We ran GGA-PBEsol on NbW2Ta2 (space group I4mm) and found that its density of states within about 0.2 eV of the Fermi level is 0.841 states/eV per atom, its shear modulus (Hill average) is 66.53 GPa, its Young's modulus (Hill average) is 182.8 GPa, its elastic constant C11 is 363.1 GPa, its elastic constant C12 is 183.3 GPa and its elastic constant C13 is 182.0 GPa.
We ran r²SCAN on D03 triiron aluminide and found that its mean Bader basin volume (Fe) is 13.7 Å³ and its mean Bader basin volume (Al) is 7.3 Å³.
We ran r2SCAN+rVV10 on Ag2GeO3 (010) covered by Al (110), lattice match 3 and found that its shortest distance across is 1.75 Å and its interface dipole is -0.812 eV.
When HfSnB2O6 (space group R-3) is calculated with r²SCAN, the quadrupole coupling size (O) is 3.37 MHz and the highest NQR line (O) is 0.909 MHz.
We ran r²SCAN on Hf4Se (space group I-42d) and found that its states at the Fermi level is 0.28 per eV per atom.
We ran rVV10 on Heusler AlNbNi2 and found that its formation energy is -0.4 eV per atom.
We ran r2SCAN+DMFT at 600 K with U = 4.2 eV, paramagnetic on Mo2CaO4 (space group Fd-3m) (u: 4.2, double counting: following, bands: r2scan, kelvin: 600) and found that its paramagnet's gap by DMFT is 1.52 eV, its paramagnet's largest lasting local moment along one axis by DMFT is 2.73 μB and its largest instantaneous local moment along one axis by DMFT is 2.89 μB.
We ran r²SCAN on PdSrBa5 (space group Immm) and found that its resistivity times mean free path along worst axis is 89.9 ×10⁻¹⁶ Ω m² and its spin polarisation of current is 52 %.